Computed values

Within r2SCAN meta-GGA, Au3Sb2 in C2/c, monoclinic is found to have a total DOS at the Fermi energy calculated with SOC of 0.37 per eV per atom.
Within r2SCAN meta-GGA, MnTa4C2S4 in P2/m, monoclinic is found to have a total DOS at the Fermi energy calculated with SOC of 0.26 per eV per atom and a cohesive energy with SOC of 6.49 eV per atom.
Within r2SCAN meta-GGA, Mg16Al12Sn in Cm, monoclinic is found to have a total DOS at the Fermi energy calculated with SOC of 0.36 per eV per atom.
Within r2SCAN meta-GGA, HfZrSnC in P-6m2, hexagonal is found to have a total DOS at the Fermi energy calculated with SOC of 0.39 per eV per atom.
Within r2SCAN meta-GGA, TiSnSe2 in R-3m is found to have a total DOS at the Fermi energy calculated with SOC of 0.46 per eV per atom.
Within r2SCAN meta-GGA, La2PdSn3 in Pmm2, orthorhombic is found to have a total DOS at the Fermi energy calculated with SOC of 0.34 per eV per atom.
Pr2ErIn3Te6 in C2/m, monoclinic was studied in r²SCAN+rVV10, where its total DOS at the Fermi energy calculated with SOC equals 0.02 per eV per atom.
Within r2SCAN meta-GGA, IrZn3 in P63/mmc, hexagonal is found to have a total DOS at the Fermi energy calculated with SOC of 0.35 per eV per atom and a cohesive energy with SOC of 2.92 eV per atom.
Y10Bi3Sb3 in P-62m was studied in r²SCAN+rVV10, where its total DOS at the Fermi energy calculated with SOC equals 0.59 per eV per atom.
HfFeRhSn in F-43m, cubic was studied in r2SCAN meta-GGA, where its total DOS at the Fermi energy calculated with SOC equals 0.36 per eV per atom.
KYbGeSe4 in P21, monoclinic was studied in r²SCAN+rVV10, where its total DOS at the Fermi energy calculated with SOC equals 0.46 per eV per atom.
Within r2SCAN meta-GGA, La2Cu5Au5 in Pmmm, orthorhombic is found to have a total DOS at the Fermi energy calculated with SOC of 0.48 per eV per atom.
Within r2SCAN meta-GGA, Ba2PdPt4As3 in P-4m2, tetragonal is found to have a total DOS at the Fermi energy calculated with SOC of 0.52 per eV per atom.
Ca4MnTa3N8 in R-3m, rhombohedral was studied in r2SCAN meta-GGA, where its total DOS at the Fermi energy calculated with SOC equals 0.25 per eV per atom and its cohesive energy with SOC equals 5.85 eV per atom.
La5IrAg2 in Pbam, orthorhombic was studied in r2SCAN meta-GGA, where its total DOS at the Fermi energy calculated with SOC equals 1.03 per eV per atom.
Within r²SCAN+rVV10, InSbTe2 in P4/mmm is found to have a total DOS at the Fermi energy calculated with SOC of 0.31 per eV per atom.